Calculated properties

* Ti3VC2Sb2 (#156): r²SCAN mean atomic volume 14.5 Å3/atom
* In3AlAs4 (R3m), +0.8% uniaxial strain along [11-20]: PET-OMat-S+D3(BJ) (machine-learned potential) lowest optical-branch frequency at the BZ center (negative for an imaginary mode) 34.08 1/cm
* ZnIn2Se2S2 (P1), Sn on In's site, site 1a at 0.5 0.49 0.0, in the growth that favours it most: r2SCAN+rVV10 with HSE06 band edges (remark: further charges may be stable) formation energy at the VBM for charge state +1 -0.75 eV, formation energy at the VBM for charge state -1 3.08 eV
* Ba2BN2Br (R-3m), on the lattice of Ba2BN2Cl: GGA-PBEsol (remark: without LO-TO splitting) top zone-centre optical mode 1735 1/cm
* InxGa1−xAs (x = 0.625)/InAs1−xPx (x = 0.8125) heterojunction grown on InP(001): HSE06 + SOC conduction band offset Ec(InAs0.1875P0.8125) − Ec(In0.625Ga0.375As) 0.287 eV, valence band offset Ev(In0.625Ga0.375As) − Ev(InAs0.1875P0.8125) 0.343 eV, calculated Eg(In0.625Ga0.375As) 0.536 eV, calculated Eg(InAs0.1875P0.8125) 1.17 eV
* CaSi2B2O8 (#2), (1-10) face, 2 B termination above CaO4: r²SCAN surface formation energy 0.66 J m⁻²
* CsRbSnCl4 (#107): r2SCAN+rVV10 Cs 5p electron count per atom (filled states) 6.0, occupied Cs 5p band center relative to the valence band maximum -8.86 eV, Rb 4p electron count per atom (filled states) 6.0, occupied Rb 4p band center relative to the valence band maximum -11.48 eV, Sn 5s electron count per atom (filled states) 1.9, occupied Sn 5s band center relative to the valence band maximum -5.59 eV
* Na2YbGeO4 (#121), at 300 K: r²SCAN lattice thermal conductivity κL in the a direction 7.0 W/(m·K), b-direction phonon thermal conductivity kph 7.0 W/(m·K), c-axis phonon thermal conductivity kph 4.3 W/(m·K)